First-principles data

With SevenNet-0 (machine-learned potential), we obtain for trigonal Mo₄AlCP₂ (P3̄m1) a volume of the unit cell (8 atoms) of 114.1 Å³.
Calculations on C14H12N4O5 (P-1) with r²SCAN+rVV10 yield a unit cell volume of 669.2 Å³ and a number of atoms in the cell of 70.
With DFT (PBEsol), we obtain for orthorhombic La₂PtPb₃ (Imm2) a unit cell volume (Z = 2) of 350.3 Å³.
Calculations on Na4ZnP2 (R-3m) with hybrid DFT (HSE06) yield a volume of the conventional unit cell (hexagonal axes, Z = 3) of 527.0 Å³.
Calculations on orthorhombic Hg₂Mg₂STe₃ (Pmmm) with DFT (r2SCAN) yield a unit cell volume of 205.7 Å³ and a number of formula units Z of 1.
Calculations on monoclinic Nb₂Te₅ (P2₁/m) with r²SCAN+rVV10 yield a volume of the conventional unit cell of 765.0 Å³ and a number of formula units Z of 4.
Calculations on NbSeS (P321) with r²SCAN+rVV10 yield a cell volume V of 919.0 Å³ and a number of atoms in the cell of 42.
With DFT (r2SCAN), we obtain for orthorhombic NaTiHg (Pmmn) a volume of the conventional unit cell of 1748 Å³ and a number of formula units Z of 26.
Calculations on rhombohedral NaInH₄ (R3̄m) with PET-MAD-S 1.6 (machine-learned potential) yield a volume of the conventional unit cell (hexagonal axes, 18 atoms) of 201.5 Å³.
With MACE-MPA-0 (machine-learned potential), we obtain for tetragonal HgBa₂CuO₄ (P4/mmm) a conventional cell volume (Z = 1) of 152.0 Å³.
With DFT (r2SCAN), we obtain for Hf2Ti3C4 (C2/m) a cell volume V of 223.2 Å³, a number of formula units Z of 2 and a volume per atom of 12.40 Å³.
With DFT (r2SCAN), we obtain for InGa3N4 (I-42m) a unit cell volume of 198.1 Å³ and a number of formula units Z of 2.
With DFT (r2SCAN), we obtain for monoclinic GdWB₃ (P2₁/m) a cell volume V (10 atoms) of 115.9 Å³.
With DFT (PBE), we obtain for cubic GaB₃P₄ (P4̄3m) a unit cell volume of 110.5 Å³, a number of atoms in the cell of 8 and a volume per atom of 13.81 Å³.
With r²SCAN+U, we obtain for monoclinic Mn₂F₅ (C2/c) a unit-cell volume of 311.1 Å³ and a number of formula units Z of 4.
Calculations on hexagonal CsCrF₄ (P6̄2m) with r²SCAN+U yield a cell volume V (Z = 3) of 310.7 Å³.
Calculations on rhombohedral Al₇P₃As₄ (R3m) with DFT (PBEsol) yield a volume of the unit cell (hexagonal axes, 42 atoms) of 915.2 Å³.
With revTPSS, we obtain for tetragonal Mo₂RuNi (P4/mmm) a unit cell volume of 54.51 Å³ and a number of formula units Z of 1.
With PET-OMATPES (a learned potential that was trained on r²SCAN), at its own relaxed structure and not DFT's, we obtain for hexagonal Sc₂Al (P6₃/mmc) a volume of the conventional unit cell (6 atoms) of 127.8 Å³.
With DFT (PBEsol), we obtain for delafossite AgScO2 (R-3m) a unit-cell volume (hexagonal axes) of 162.9 Å³ and a number of formula units Z of 3.
With r²SCANh, we obtain for monoclinic Cu₄Al₄MoO₄(SO₄)₇ (Cm) a volume of the unit cell of 1231 Å³ and a number of formula units Z of 2.
With TM, we obtain for rhombohedral GeSiCSn (R3m) a unit-cell volume (hexagonal axes) of 218.7 Å³ and a number of atoms in the cell of 12.
With DFT (r2SCAN), we obtain for tetragonal TbAu₂Pb₅ (P4/nmm) a conventional cell volume of 439.0 Å³ and a number of formula units Z of 2.
Calculations on NbPo2H (R3m) with HSE06+D3 yield a conventional cell volume (hexagonal axes, 12 atoms) of 255.7 Å³.